Calculated properties

SrCuAlSi2 (I-4m2, tetragonal); r2SCAN; 400–700 nm absorption cross section per volume of a sphere in water in the small-particle limit: 9.9 μm²/μm³; 700–1350 nm absorption cross section per volume of a sphere in water in the small-particle limit: 5.7 μm²/μm³